Crystal	Symmetry	Functional	Result
V$_{7}$W$_{2}$Mo$_{2}$	C2/m	r²SCAN	unit-cell volume 311.3 Å³; number of formula units Z 2
atokite (Pd$_{3}$Sn)	-	LAK	cell volume V 68.99 Å³; number of formula units Z 1
ZnNi$_{3}$O$_{7}$	R$\bar{3}$	r2SCAN+U	unit cell volume (hexagonal axes, 66 atoms) 661.3 Å³; volume per atom 10.02 Å³
L10 FePd	P4/mmm	r²SCAN	cell volume V (2 atoms) 27.38 Å³; volume per atom 13.69 Å³
ordered HgS$_{0.5}$Te$_{0.5}$	P3m1	PET-MAD-S 1.6+D3(BJ) (machine-learned potential)	unit cell volume (4 atoms) 120.6 Å³; volume per atom 30.14 Å³
Ga$_{6}$As$_{5}$N	P31m	GGA-PBEsol	cell volume V 243.8 Å³; number of atoms in the cell 12
La2GaSi2	P4/mbm	optPBE-vdW	unit-cell volume (Z = 2) 249.1 Å³; volume per atom 24.91 Å³
Ba$_{8}$Bi$_{3}$SbSe$_{2}$	C2	r²SCAN	volume of the conventional unit cell (28 atoms) 1141 Å³; volume per atom 40.76 Å³
CdB$_{2}$S$_{6}$	P2$_{1}$/c	GGA-PBE	conventional cell volume 362.2 Å³; number of formula units Z 2
Ba$_{2}$ScTaO$_{6}$	P4/mmm	AM05	cell volume V (Z = 1) 138.6 Å³
Li4TiS4	P42/nmc	r2SCAN+rVV10	unit-cell volume 355.9 Å³; number of formula units Z 2
B11 TiAg	P4/nmm	AM05	cell volume 66.31 Å³; number of atoms in the cell 4; volume per atom 16.58 Å³
Ag$_{2}$PtBr$_{4}$	Cmce	r2SCAN+rVV10	volume of the unit cell (Z = 4) 732.2 Å³; volume per atom 26.15 Å³
Ru2CuAl6	C2/m	r²SCAN	conventional cell volume (Z = 2) 248.0 Å³; volume per atom 13.78 Å³
Ti$_{5}$Cu$_{8}$Ga$_{3}$	Pm$\bar{3}$m	r²SCAN	volume of the unit cell (16 atoms) 217.3 Å³
Mg$_{2}$STe	P$\bar{4}$m2	PBE+U	unit cell volume 113.0 Å³; number of formula units Z 1